At the r2SCAN+U level, Ti$_{2}$VO$_{5}$ (C2/c) shows an isochoric heat capacity (50 K) of 11.2 J/(mol K), an isochoric heat capacity (100 K) of 47.2 J/(mol K), an isochoric heat capacity (200 K) of 113.6 J/(mol K), an isochoric heat capacity (298 K) of 149.6 J/(mol K), an isochoric heat capacity (600 K) of 184.0 J/(mol K) and an isochoric heat capacity (1000 K) of 193.6 J/(mol K).